Computed values

## Mg2Ir3Sn [Cmmm, #65]
r²SCAN results
formation energy relative to the convex hull: 35 meV atom⁻¹
cohesive energy per atom: 5.07 eV atom⁻¹
electronic DOS g(E_F): 0.20 per eV per atom
γ_band: 2.76 mJ/(mol K²)
calculated density: 13.37 g/cm3
DFT+SOC formation energy: -0.363 eV atom⁻¹

## TaNb14In [P4/mmm]
r²SCAN results
formation energy relative to the convex hull: 16 meV atom⁻¹
cohesive energy per atom: 6.29 eV atom⁻¹
electronic DOS g(E_F): 1.12 per eV per atom
γ_band: 42.4 mJ/(mol K²)
calculated density: 9.08 g/cm3
DFT+SOC formation energy: -0.018 eV atom⁻¹

## Y10Si6B [P-31m, #162]
r²SCAN results
formation energy relative to the convex hull: 65 meV atom⁻¹
cohesive energy per atom: 5.15 eV atom⁻¹
electronic DOS g(E_F): 0.44 per eV per atom
γ_band: 17.7 mJ/(mol K²)
calculated density: 4.38 g/cm3

## Mg5Au6 [Immm, #71]
r²SCAN results
formation energy relative to the convex hull: 58 meV atom⁻¹
cohesive energy per atom: 3.16 eV atom⁻¹
electronic DOS g(E_F): 0.27 per eV per atom
γ_band: 7.0 mJ/(mol K²)
calculated density: 10.87 g/cm3
DFT+SOC formation energy: -0.519 eV atom⁻¹

## IrRu7 [Fm-3m], on the lattice of IrNi7
PBEsol+DMFT results
Sommerfeld parameter γ: 16.360 mJ/(mol K²)

## Ag2Au3Zn3 [Immm, #71]
r²SCAN results
formation energy relative to the convex hull: 29 meV atom⁻¹
cohesive energy per atom: 2.71 eV atom⁻¹
electronic DOS g(E_F): 0.27 per eV per atom
γ_band: 5.12 mJ/(mol K²)
calculated density: 12.98 g/cm3
DFT+SOC formation energy: -0.163 eV atom⁻¹

## dititanium oxide (Ti2O) [Cmcm, #63]
r²SCAN results
formation energy relative to the convex hull: 49 meV atom⁻¹
cohesive energy per atom: 6.01 eV atom⁻¹
electronic DOS g(E_F): 0.34 per eV per atom
γ_band: 2.40 mJ/(mol K²)
calculated density: 5.16 g/cm3
experimental value: Ti2O (hexagonal, P-3m1): density = 5 g/cm³ (X-ray density)

## Ca2LaRuO6 [Pc, #7]
r2SCAN+rVV10, quasi-harmonic to first order, at constant pressure, with the electrons' part, if any results
heat capacity at constant pressure at 300 K (r2SCAN): 202 J/(mol K)

## HfSe5 [Cmcm, #63]
r2SCAN+rVV10 results
formation energy relative to the convex hull: 29 meV atom⁻¹
cohesive energy per atom: 4.12 eV atom⁻¹
electronic DOS g(E_F): 0.004 per eV per atom
γ_band: 0.054 mJ/(mol K²)
calculated density: 6.10 g/cm3
DFT+SOC formation energy: -0.751 eV atom⁻¹

## ZrGa2Al [P4/mmm, #123]
r²SCAN results
formation energy relative to the convex hull: 75 meV atom⁻¹
cohesive energy per atom: 4.22 eV atom⁻¹
electronic DOS g(E_F): 0.40 per eV per atom
γ_band: 3.80 mJ/(mol K²)
calculated density: 6.29 g/cm3

## ScPdNiGa [F-43m, #216]
PBEsol+DMFT results
Sommerfeld parameter γ: 5.840 mJ/(mol K²)

## Ta2WVTe8 [P3m1, #156], under biaxial strain of -0.8% in the (0001) plane
PBEsol+DMFT results
Sommerfeld parameter γ: 37.69 mJ/(mol K²)

## Y2CoRh [P4/mmm]
r²SCAN results
formation energy relative to the convex hull: 48 meV atom⁻¹
cohesive energy per atom: 5.09 eV atom⁻¹
electronic DOS g(E_F): 0.36 per eV per atom
γ_band: 3.44 mJ/(mol K²)
calculated density: 7.15 g/cm3

## Th2Ga [I4/mcm, #140]
r²SCAN results
formation energy relative to the convex hull: 0.0 meV atom⁻¹
cohesive energy per atom: 5.32 eV atom⁻¹
electronic DOS g(E_F): 0.88 per eV per atom
γ_band: 6.21 mJ/(mol K²)
calculated density: 10.65 g/cm3
DFT+SOC formation energy: -0.425 eV atom⁻¹

## Ca4Au3Si [Pmm2, #25]
r²SCAN results
formation energy relative to the convex hull: 58 meV atom⁻¹
cohesive energy per atom: 3.64 eV atom⁻¹
electronic DOS g(E_F): 0.53 per eV per atom
γ_band: 10.08 mJ/(mol K²)
calculated density: 6.48 g/cm3
DFT+SOC formation energy: -0.743 eV atom⁻¹

## Zr2TaGe2 [P4/mbm, #127]
r²SCAN results
formation energy relative to the convex hull: 19 meV atom⁻¹
cohesive energy per atom: 6.21 eV atom⁻¹
electronic DOS g(E_F): 0.35 per eV per atom
γ_band: 4.20 mJ/(mol K²)
calculated density: 9.20 g/cm3
DFT+SOC formation energy: -0.789 eV atom⁻¹

## TiMnSb [P4/nmm]
PBEsol+DMFT results
Sommerfeld parameter γ: 6.144 mJ/(mol K²)

## amorphous Zr35Hf25La25Ti15 oxide
r2SCAN+rVV10 results
remark: a learned potential made the glass
vibrational entropy S_vib at 300 K: 2.50 k_B per atom
zero-point energy per atom: 64.9 meV atom⁻¹

## LiRaPo2 [P4/nmm]
r2SCAN+rVV10 results
formation energy relative to the convex hull: 23 meV atom⁻¹
cohesive energy per atom: 3.28 eV atom⁻¹
electronic DOS g(E_F): 0.12 per eV per atom
γ_band: 1.12 mJ/(mol K²)
calculated density: 7.61 g/cm3
DFT+SOC formation energy: -1.162 eV atom⁻¹

## Sm(SO4)(OH) [P21/c]
r²SCAN results
heat capacity at 50 K and constant volume: 22.4 J/(mol K)
heat capacity at 100 K and constant volume: 56.0 J/(mol K)
heat capacity at 200 K and constant volume: 97.6 J/(mol K)
heat capacity at 298 K and constant volume: 124.8 J/(mol K)
heat capacity at 600 K and constant volume: 164.8 J/(mol K)
heat capacity at 1000 K and constant volume: 181.6 J/(mol K)

## Hf2Nb4C3S3 [C2/c, #15]
r²SCAN results
formation energy relative to the convex hull: 0.0 meV atom⁻¹
cohesive energy per atom: 6.99 eV atom⁻¹
electronic DOS g(E_F): 0.29 per eV per atom
γ_band: 8.2 mJ/(mol K²)
calculated density: 8.40 g/cm3
DFT+SOC formation energy: -1.139 eV atom⁻¹

## Mg6Ir2Cu [P-3m1, #164]
r²SCAN results
formation energy relative to the convex hull: 61 meV atom⁻¹
cohesive energy per atom: 3.41 eV atom⁻¹
electronic DOS g(E_F): 0.41 per eV per atom
γ_band: 8.55 mJ/(mol K²)
calculated density: 6.66 g/cm3
DFT+SOC formation energy: -0.246 eV atom⁻¹

## ZnInAl [Pm, #6]
r²SCAN results
formation energy relative to the convex hull: 74 meV atom⁻¹
cohesive energy per atom: 2.42 eV atom⁻¹
electronic DOS g(E_F): 0.30 per eV per atom
γ_band: 2.10 mJ/(mol K²)
calculated density: 5.68 g/cm3

## MgNi5 [Cmmm, #65]
PBEsol+DMFT results
Sommerfeld parameter γ: 67.14 mJ/(mol K²)

## WNi4 [I4/m, #87]
r²SCAN results
formation energy relative to the convex hull: 0.0 meV atom⁻¹
cohesive energy per atom: 5.38 eV atom⁻¹
electronic DOS g(E_F): 0.87 per eV per atom
γ_band: 10.25 mJ/(mol K²)
calculated density: 12.24 g/cm3
DFT+SOC formation energy: -0.057 eV atom⁻¹

## ordered CuIn0.5Ga0.5Se2 [I-4, #82]
r²SCAN results
entropy of lattice vibrations at 50 K: 22.0 J/(mol K)
entropy of lattice vibrations at 100 K: 58.4 J/(mol K)
entropy of lattice vibrations at 200 K: 114.4 J/(mol K)
entropy of lattice vibrations at 298 K: 151.6 J/(mol K)
entropy of lattice vibrations at 600 K: 219.6 J/(mol K)
entropy of lattice vibrations at 1000 K: 270.0 J/(mol K)

## V2Sn [I4/mmm, #139], under biaxial strain of +1% in the (100) plane
PBEsol+DMFT results
Sommerfeld parameter γ: 6.357 mJ/(mol K²)

## LaMg3In4 [P4/mmm]
r²SCAN results
formation energy relative to the convex hull: 51 meV atom⁻¹
cohesive energy per atom: 2.64 eV atom⁻¹
electronic DOS g(E_F): 0.33 per eV per atom
γ_band: 6.32 mJ/(mol K²)
calculated density: 5.63 g/cm3

## ZrMn4Si2 [P42/mnm, #136]
r²SCAN results
formation energy relative to the convex hull: 39 meV atom⁻¹
cohesive energy per atom: 4.44 eV atom⁻¹
electronic DOS g(E_F): 0.49 per eV per atom
γ_band: 8.05 mJ/(mol K²)
calculated density: 6.14 g/cm3

## YMg [P4/nmm, #129]
r²SCAN results
formation energy relative to the convex hull: 68 meV atom⁻¹
cohesive energy per atom: 2.96 eV atom⁻¹
electronic DOS g(E_F): 0.83 per eV per atom
γ_band: 3.90 mJ/(mol K²)
calculated density: 3.34 g/cm3

## Co2Ni5Pt [Immm, #71]
r²SCAN results
formation energy relative to the convex hull: 95 meV atom⁻¹
cohesive energy per atom: 4.76 eV atom⁻¹
electronic DOS g(E_F): 1.01 per eV per atom
γ_band: 19.04 mJ/(mol K²)
calculated density: 11.1 g/cm3
DFT+SOC formation energy: 0.036 eV atom⁻¹

## Ti2GaC [R3m, #160]
r²SCAN results
formation energy relative to the convex hull: 34 meV atom⁻¹
cohesive energy per atom: 5.77 eV atom⁻¹
electronic DOS g(E_F): 0.27 per eV per atom
γ_band: 2.56 mJ/(mol K²)
calculated density: 5.40 g/cm3